MgAlF$_{5}$ (C2/c); DFT-r2SCAN; volume of the conventional unit cell (28 atoms) 306.9 Å³
Cd$_{2}$SSe (P6$_{3}$mc); SevenNet-l3i5 (machine-learned potential); volume of the conventional unit cell 224.5 Å³; number of formula units Z 2
TiSnO3 (P-31m); DFT-r2SCAN; unit-cell volume 219.6 Å³; number of atoms in the cell 10
Na6Bi2O (R-3); r²SCAN+rVV10; cell volume V (hexagonal axes) 654.2 Å³; number of atoms in the cell 27